First-principles data

Ca₅Ag₂In (I4/mcm) by DFT (r2SCAN) → spectral extent of optical hyperbolicity 0.00 eV, mean ε2 over 800–2500 nm (interband only, no Drude term) 37
V2Te2O9 (P21/c), Mo on V's site, site 4e at -0.0 0.25 0.04 by r2SCAN with HSE06 band edges (remark: further charges may be stable) → zero-phonon energy for hole capture at a centre of charge 0 2.38 eV, reorganisation energy λ for hole capture by a centre of charge 0 0.74 eV, average phonon energy for hole capture in charge state 0 74 meV, lower limit of the Huang-Rhys parameter for hole capture at q = 0 10.0, classical barrier ΔE_b for non-radiative hole capture in the 0 charge state 0.91 eV, emission maximum assuming radiative hole capture by a center of charge 0 1.64 eV
potassium pentafluoroaluminate (P4/mmm), hole carriers by HSE06+SOC (remark: The holes are so heavy that they may hop rather than move in bands, which the calculation assumes) → thermopower at 300 K for a doping level of 1e+18 cm⁻³ 762 uV/K, thermopower at 300 K for a doping level of 1e+19 cm⁻³ 564 uV/K, thermopower at 300 K for a doping level of 1e+20 cm⁻³ 366 uV/K, thermopower at 300 K for a doping level of 1e+21 cm⁻³ 176 uV/K
CuPt-ordered GaAlAs₂, vacant aluminum site (Va_Al) by r2SCAN with HSE06 band edges (remark: further charges may be stable) → number of singly occupied orbitals in the +1 charge state 0.00, number of singly occupied orbitals in the -1 charge state 2, number of singly occupied orbitals in the -2 charge state 1, number of singly occupied orbitals in the -3 charge state 0.00